Simulation summary

| Crystal | Space group | Case | Functional | Remark | Intragranular κ_lat along the a axis (grain size 100 nm) [W/m-K] | Lattice contribution to the thermal conductivity along b within one grain of size 100 nm [W/m-K] | Lattice thermal conductivity κL of an individual 100 nm crystallite along the c axis [W/m-K] |
|---|---|---|---|---|---|---|---|
| lanthanum oxyhydride | P4/nmm | at T = 300 K | r2SCAN | - | 6.1 | 6.1 | 5.1 |
| Ti(AsO4)F | C2/c | at T = 300 K | r2SCAN | - | 5.6 | 2.2 | 5.5 |
| La4YN5 | I4 | at 300 K | r2SCAN | - | 3.3 | 3.3 | 3.1 |
| MnInGaS4 | R3m | at 600 K | r2SCAN+rVV10 | metallic, and in good metals electrons carry most of the heat; the lattice part leaves out scattering by electrons, so may be too high | 2.3 | 2.3 | 0.51 |
| niobium dioxide | P-1 | at T = 600 K | r2SCAN | metallic, and in good metals electrons carry most of the heat; the lattice part leaves out scattering by electrons, so may be too high | 2.9 | 3.1 | 3.3 |
| Ga2TaSbO8 | Cmmm | at T = 300 K | r2SCAN | - | 8.9 | 6.3 | 13 |
| ZnInGaTe4 | I-4 | at T = 600 K | r2SCAN+rVV10 | - | 1.2 | 1.2 | 1.5 |
| V3OF5 | C2/m | at 600 K | r2SCAN+U | - | 4.4 | 3.5 | 3.6 |